Calculated properties

* melt-quenched amorphous Al2O3-La2O3-ZrO2 (molar ratio 55:25.2:19.8): r²SCAN+rVV10 (remark: a learned potential made the glass) mass density (ρ) 4.478 g/cm3, Young's modulus 108.837 GPa, average number of nearest neighbors per cation 5.368, average bond length 2.102 Å, formation energy relative to the pure elements -3.449 eV per atom
* LuRu2Si2 (I4/mmm): DFT-r2SCAN calculated density 8.92 g/cm3, decomposition energy (negative if stable) -116 meV per atom, energy of cohesion 6.17 eV per atom, electronic density of states at the Fermi level N(EF) 0.44 per eV per atom
* chalcopyrite GaCuTe2: r²SCAN+rVV10 calculated density 6.00 g/cm3, energy of cohesion 3.36 eV per atom; vs observed: density 5.99 g/cm³ (chalcopyrite), cohesive energy 3.239 eV per atom (heat of atomization)
* Na2MnSc2O5 (P3m1): DFT-r2SCAN calculated density 3.80 g/cm3, energy of cohesion 5.63 eV per atom
* Cd6SnS3Se4 (R3m): DFT-r2SCAN calculated density 6.376 g/cm3, average nearest-neighbor distance 2.796 Å, cell parameter a 3.989 Å, unit cell dimension c 68.32 Å, Sn-site bond length averaged over the 6 nearest neighbours 2.906 Å
* a-Ti43Zr30Si27: DFT-r2SCAN (remark: a learned potential made the glass) mass density (ρ) 5.14 g/cm3
* a-Mg70Ag15Cu15: DFT-r2SCAN (remark: a learned potential made the glass) mass density (ρ) 3.68 g/cm3
* AlMgCaNaS4 (Pc): DFT-r2SCAN calculated density 2.37 g/cm3, energy of cohesion 4.21 eV per atom
* MoBiSbSe5 (P1): r²SCAN+rVV10 calculated density 6.55 g/cm3, decomposition energy (negative if stable) 54 meV per atom, energy of cohesion 3.56 eV per atom
* a-Fe77Si12Zr11: DFT-r2SCAN (remark: a learned potential made the glass) mass density (ρ) 7.13 g/cm3
* HfGe3 (Cmcm): DFT-r2SCAN calculated density 8.72 g/cm3, decomposition energy (negative if stable) 53 meV per atom, energy of cohesion 4.81 eV per atom, electronic density of states at the Fermi level N(EF) 0.24 per eV per atom
* Ir2Rh (P6_3/mmc): DFT-r2SCAN calculated density 19.19 g/cm3, decomposition energy (negative if stable) 24 meV per atom, energy of cohesion 6.57 eV per atom, electronic density of states at the Fermi level N(EF) 0.93 per eV per atom